CPdRuY2 (P4/mmm, No. 123) by r2SCAN => number of electrons in occupied 2p states per C atom 3.2, centre of gravity of the occupied C 2p states with respect to the Fermi energy -3.49 eV
SrB2O4 (Pbcn) by HSE06 => calculated band gap 6.83 eV
Ir3Ni2V3 (Immm, No. 71) by r2SCAN => calculated band gap 0.00 eV
ordered GeS1.5Se0.5 (Pm, No. 6), -2% biaxial strain in the (100) plane by rVV10 => lowest zone-centre optic mode frequency (negative when imaginary) 84.66 cm-1